Crystal  Space group  Functional  Intrinsic charge-carrier density (n_i, 900 K) [per cm³]
rhombohedral KYTe2  R-3m  HSE06+SOC  2.6e+15